monoclinic holmium oxysulfate (Ho2O2(SO4)) in C2/c; HSE06 (remark: 4f levels left out); calculated energy gap 7.14 eV
tetragonal TiSnS4 in P-4m2, (2+2) SL; TPSSh; calculated energy gap 1.03 eV
LiCuBr2 in I-42d; HSE06; calculated energy gap 3.49 eV
rhombohedral BeZn4S3Te2 in R3m; N12-SX; calculated energy gap 1.50 eV
brannerite-type magnesium metavanadate in C2/m; DD-RSH-CAM; calculated energy gap 5.38 eV
trigonal NiCoMnMo4B7N7SeS7Br3Cl3 in P3; HSE06; calculated energy gap 1.51 eV
(110)-oriented cubic MnRhTe surface in F-43m, t_film = 4.3 Å; PBEsol+DMFT; calculated energy gap 0.00 eV
monoclinic C12H17IO3 in P21; r2SCAN+rVV10; calculated energy gap 3.68 eV
Cs2K3NaH4F2 in C2; DD-PBE0; calculated energy gap 6.06 eV
trigonal Zr3S3Se2Te in P3m1; rev-vdW-DF2; calculated energy gap 0.00 eV
orthorhombic LaBi2 in Cmcm; r2SCAN+rVV10; calculated energy gap 0.00 eV
orthorhombic CsSmGeS4 in P212121; HSE06 (remark: 4f levels left out); calculated energy gap 3.45 eV
orthorhombic CrNiRh2 in Pmmm; r2SCAN; calculated energy gap 0.00 eV
orthorhombic Sc6AlN7 in Immm, (001) in-plane biaxial strain of +1.6%; HSE06; calculated energy gap 1.14 eV
hexagonal SrAg3Al2 in P6/mmm, uniaxially strained by -3% along [0001]; HSE06; calculated energy gap 0.00 eV
tetragonal Pd5Ag2Te in I4mm, uniaxially strained by +1.2% along [001]; HISS; calculated energy gap 0.00 eV